r²SCAN gives Ge3W5 (I4/mcm, #140) a 5d-projected local density of states at the Fermi level per eV per tungsten atom of 0.70, a 4s-projected local density of states at the Fermi level per eV per germanium atom of 0.010 and a 4p-projected local density of states at the Fermi level per eV per germanium atom of 0.077.

r²SCAN predicts that rock-salt thorium monophosphide has a 6d-projected local density of states at the Fermi level per eV per thorium atom of 0.67, a 5f-projected local density of states at the Fermi level per eV per thorium atom of 0.38 and a 3p-projected local density of states at the Fermi level per eV per phosphorus atom of 0.091.

r²SCAN predicts that Fe3Ni2 (Immm, #71) has a 3d-projected local density of states at the Fermi level per eV per iron atom of 0.60 and a 3d-projected local density of states at the Fermi level per eV per nickel atom of 0.41.

r²SCAN gives ordered Ba0.75Ca0.25Mg (P4/mmm, #123) a 5d-projected local density of states at the Fermi level per eV per barium atom of 1.07 and a 3d-projected local density of states at the Fermi level per eV per calcium atom of 0.79.